Computed values

crystal, space group, functional, unit cell volume [Å³], number of formula units Z
Bi2RuFeO6, No. 12, PBEsol, 243.1, 2